Calculated properties

formula  theory  remark  mass density (ρ) [g cm⁻³]
a-Te0.55Si0.32Ge0.13  r2SCAN+rVV10  a learned potential made the glass  4.53